Calculated properties

trigonal ZrSrTeO₆ [P3̄1c, No. 163], temp. 300 K by r²SCAN -> third-order force as a percentage of the second-order force for classical thermal displacements 14, four-phonon share of heat-carrying phonon scattering in per cent 5, wave-like tunneling share of κL in percent 5
Gd2HfO5 [Cmcm], at 300 K by r²SCAN -> third-order force as a percentage of the second-order force for classical thermal displacements 14, four-phonon share of heat-carrying phonon scattering in per cent 6, wave-like tunneling share of κL in percent 4
tetragonal ZrHfGe₂O₈ [I4̄m2, No. 119], temp. 600 K by r²SCAN -> third-order force as a percentage of the second-order force for classical thermal displacements 18, four-phonon share of heat-carrying phonon scattering in per cent 8, wave-like tunneling share of κL in percent 11
triclinic Ga₂Zn₃CdAg₂S₈ [P1, No. 1], temp. 300 K by r²SCAN -> third-order force as a percentage of the second-order force for classical thermal displacements 21, four-phonon share of heat-carrying phonon scattering in per cent 21, wave-like tunneling share of κL in percent 4
tetragonal ScBa₂HO₃ [I4mm, No. 107], temp. 300 K by r²SCAN -> third-order force as a percentage of the second-order force for classical thermal displacements 14, four-phonon share of heat-carrying phonon scattering in per cent 9, wave-like tunneling share of κL in percent 3
zinc-blende CdTe [F4̄3m, No. 216], temp. 300 K by r2SCAN+rVV10 -> third-order force as a percentage of the second-order force for classical thermal displacements 25, four-phonon share of heat-carrying phonon scattering in per cent 35, wave-like tunneling share of κL in percent 2
YIn2AlS6 [C2/c], at 600 K by r2SCAN+rVV10 -> third-order force as a percentage of the second-order force for classical thermal displacements 26, four-phonon share of heat-carrying phonon scattering in per cent 19, wave-like tunneling share of κL in percent 30
monoclinic V₂Mg₂CuO₈ [P2₁/c, No. 14], temp. 600 K by r²SCAN -> third-order force as a percentage of the second-order force for classical thermal displacements 22, four-phonon share of heat-carrying phonon scattering in per cent 11, wave-like tunneling share of κL in percent 23
trigonal AlScTeO₆ [P3̄1c, No. 163], temp. 300 K by r²SCAN -> third-order force as a percentage of the second-order force for classical thermal displacements 12, four-phonon share of heat-carrying phonon scattering in per cent 2, wave-like tunneling share of κL in percent 2
triclinic Hg₃Cs₂Ge₂S₈ [P1̄, No. 2], temp. 300 K by r2SCAN+rVV10 -> third-order force as a percentage of the second-order force for classical thermal displacements 20, four-phonon share of heat-carrying phonon scattering in per cent 23, wave-like tunneling share of κL in percent 27
monoclinic Ca₄Si₂O₇F₂ [P2₁/c, No. 14], temp. 300 K by r²SCAN -> third-order force as a percentage of the second-order force for classical thermal displacements 15, four-phonon share of heat-carrying phonon scattering in per cent 23, wave-like tunneling share of κL in percent 51
orthorhombic CrLaSe₃ [Pnma, No. 62], temp. 300 K by r²SCAN -> third-order force as a percentage of the second-order force for classical thermal displacements 16, four-phonon share of heat-carrying phonon scattering in per cent 7, wave-like tunneling share of κL in percent 6